Crystal & Symmetry & Method & Result \\
\hline
PbFCl-type SrFBr & - & DFT (PBEsol) & cell volume 127.6 Å³; number of formula units Z 2; volume per atom 21.27 Å³ \\
TlAgSSe & I2$_{1}$2$_{1}$2$_{1}$, no. 24 & DFT (PBEsol) & cell volume (Z = 4) 424.6 Å³; volume per atom 26.54 Å³ \\
MoPt2-type Pt$_{2}$V & - & hybrid DFT (HSE06) & cell volume (Z = 2) 85.37 Å³ \\
NaReO4 & I41/a & r2SCAN+rVV10 & cell volume 319.4 Å³; number of formula units Z 4 \\
Hf2TlC & P63/mmc & DFT (r2SCAN) & cell volume 142.0 Å³; number of atoms in the cell 8 \\
W3NbS8 & P-6m2 & GFN1-xTB (tight binding) & cell volume (Z = 1) 203.2 Å³ \\
Bi$_{2}$Cd$_{2}$NaK & P4mm, no. 99 & rMS-RPBEl & cell volume 201.1 Å³; number of formula units Z 1; volume per atom 33.52 Å³ \\
NiC (nickel monocarbide) & Cmcm, no. 63 & PET-OMat-S (machine-learned potential) & cell volume (8 atoms) 66.06 Å³ \\